Sr3PbTe4 [Pm-3m]
functional: r2SCAN+rVV10
unit-cell volume (Z = 1): 291.9 Å³

Sn3Se2Te [C2/c]
functional: r2SCAN+rVV10
unit-cell volume: 683.6 Å³
number of atoms in the cell: 24

Lu5Se4S [I4/mmm]
functional: r2SCAN
unit-cell volume: 432.2 Å³
number of atoms in the cell: 20
volume per atom: 21.61 Å³

CuAgB2S2Se2 [C2]
functional: LDA
unit-cell volume (Z = 2): 252.9 Å³

Ca2N (dicalcium nitride) [R-3m]
functional: PBEsol
unit-cell volume (hexagonal axes, Z = 3): 209.3 Å³

Th2Ru5B4 [Fmmm]
functional: r2SCAN
unit-cell volume: 620.8 Å³
number of atoms in the cell: 44

Be4In3Al5S16 [Pm]
functional: r2SCAN
unit-cell volume: 506.5 Å³
number of formula units Z: 1
volume per atom: 18.09 Å³

AlB2N3 [I-4m2]
functional: MACE-MPA-0 (machine-learned potential)
unit-cell volume: 88.42 Å³
number of atoms in the cell: 12

Ir4PdAuZn6 [I4/mmm]
functional: r2SCAN
unit-cell volume (24 atoms): 333.2 Å³
volume per atom: 13.88 Å³

Y2CuZn4Ga3 [P-4m2]
functional: r2SCAN+SOC
unit-cell volume: 175.6 Å³
number of atoms in the cell: 10
volume per atom: 17.56 Å³

In2AsP [I-42d]
functional: r2SCAN+rVV10
unit-cell volume: 428.2 Å³
number of formula units Z: 4

MgScBS4 [Pnma]
functional: r2SCANh
unit-cell volume: 543.5 Å³
number of formula units Z: 4

InSbSeTe2 [R3m]
functional: optB88-vdW
unit-cell volume (hexagonal axes, Z = 3): 466.0 Å³

Rb(NH3)2F [C2/c]
functional: r2SCAN
unit-cell volume: 397.2 Å³
number of atoms in the cell: 40
volume per atom: 9.930 Å³

V3B4 [Immm]
functional: PET-MAD-S 1.6 (machine-learned potential)
unit-cell volume (14 atoms): 118.1 Å³

FeP4 (iron tetraphosphide) [C2221]
functional: LDA+U
unit-cell volume (20 atoms): 271.0 Å³